We ran optPBE-vdW on Rb3LuCl6 [R-3, rhombohedral] and found that its heat of formation is -2.36 eV per atom.

We ran r2SCAN+rVV10 on Fm-3m Pd(111)/P42/mnm GeO2(100) (remark: this method failed a lab check: work of separation) and found that its work of separation W_sep is 0.803 J m-2.

When RbAg2PSeS3 [Cm, monoclinic] is calculated with r2SCAN shifted to the HSE06 gap, the theoretical absorption edge offset above E_g is 1.10 eV, the optical absorption edge at 10 μm⁻¹ (direct transitions only) is 3.38 eV, the optical absorption coefficient for vertical transitions at a wavelength of 589 nm is 0.00 per μm and the maximum theoretical PV efficiency for a 0.5-micrometer-thick absorber (direct absorption only) is 2.3 %.

When TaNiSi2 [Cmcm, orthorhombic] (lattice parameters set to ZrNiSi2 values) is calculated with DFT (PBEsol), the Θ_D (elastic) is 323.0 K.

When C8H12N6O6 [P21/c, monoclinic] is calculated with r2SCAN+rVV10 shifted to the HSE06 gap, the refractive index n (λ → ∞) is 2.17, the electronic dielectric constant is 4.69, the long-wavelength refractive-index anisotropy is 0.623, the birefringence (λ = 589 nm) is 6.211 and the optical absorption edge at 1 μm⁻¹ (direct transitions only) is 1.52 eV.

We ran r2SCAN meta-GGA on the 193Ir Mössbauer spectrum of La8IrPt2 [C2/m, monoclinic] and found that its isomer shift at Ir nuclei with respect to a metallic Ir absorber is 3.79 mm/s.

When RbLiU2Se4 [Cmcm, orthorhombic] is calculated with r2SCAN+rVV10, the energy above the convex hull is 5 meV atom⁻¹, the atomisation energy per atom is 4.74 eV per atom, the volumetric mass density is 6.55 g/cm3 and the spin-orbit-corrected formation energy per atom is -1.560 eV per atom.

When KTaO3/LaAl0.5Y0.5O3 on SrSnO3(001) is calculated with a dielectric-dependent hybrid + spin-orbit coupling (remark: this method failed a lab check: barrier for electrons), the CBO (second layer − the first layer) is 2.964 eV.

We ran r2SCAN meta-GGA on Cs4AmO4 [C2/m, monoclinic] and found that its O 2p PDOS per atom integrated over occupied states is 5.0 and its normalized first moment of the occupied O 2p projected density of states about the VBM is -2.64 eV.

We ran r2SCAN meta-GGA on NbPdAu2 [P4/mmm, tetragonal] and found that its Nb 4d PDOS per atom integrated over occupied states is 4.3, its occupied Nb 4d band center relative to the Fermi level is -2.48 eV, its Pd 4d PDOS per atom integrated over occupied states is 9.4, its occupied Pd 4d band center relative to the Fermi level is -2.35 eV, its Au 5d PDOS per atom integrated over occupied states is 9.6 and its occupied Au 5d band center relative to the Fermi level is -4.98 eV.

We ran DFT (PBEsol) on SrMg2F6 [P-31m, trigonal] and found that its polycrystalline shear modulus in the Voigt-Reuss-Hill approximation is 32.72 GPa, its VRH-averaged elastic modulus E is 85.28 GPa, its elastic constant C11 is 122.9 GPa, its elastic constant C12 is 55.66 GPa and its elastic constant C13 is 53.04 GPa.

When CsBi11Fe12MoO38 [Imm2, orthorhombic] is calculated with HSE06 hybrid DFT, the theoretical electronic band gap is 2.50 eV.